{"compound": "BaCu4As3", "space_group": "P4/mmm, no. 123", "method": "r2SCAN", "electrons per atom (filled shells, As 4p)": 4.3, "band centre from the Fermi level (filled shells, As 4p) [eV]": -3.27}